DFT (PBEsol) predicts that AlGa2Pt2 (#164) (at the lattice parameters of Ni2Ga2Al) has a resistivity times mean free path, ρλ (along c) of 19.68 10⁻¹⁶ Ω m².
r2SCAN meta-GGA predicts that Ru2Mo (#187) has a resistivity times mean free path, ρλ (along c) of 8.529 10⁻¹⁶ Ω m².
DFT (PBEsol) gives Cd2Pt2La (#139) a resistivity times mean free path, ρλ (along c) of 12.78 10⁻¹⁶ Ω m².
r2SCAN meta-GGA predicts that Ga3AgCa (#119) has a resistivity times mean free path, ρλ (along c) of 12.11 10⁻¹⁶ Ω m².
r2SCAN meta-GGA predicts that rock-salt TiC (Fm-3m) (-1.5% uniaxial strain along [001]) has a resistivity times mean free path, ρλ (along c) of 24.47 10⁻¹⁶ Ω m², an energy relative to the unstrained cell of 3.411 meV/atom and a uniaxial stress, positive in tension of -7.579 GPa.
r2SCAN meta-GGA gives Ru2Cu (P63/mmc) a resistivity times mean free path, ρλ (along c) of 8.154 10⁻¹⁶ Ω m².
r2SCAN meta-GGA predicts that In3Cu2 (#164) (at the lattice parameters of Pd2In3) has a resistivity times mean free path, ρλ (along c) of 9.905 10⁻¹⁶ Ω m².
r2SCAN meta-GGA gives Cu2Sc3Mg (#123) (at the lattice parameters of MgSc3Ru2) a resistivity times mean free path, ρλ (along c) of 15.39 10⁻¹⁶ Ω m².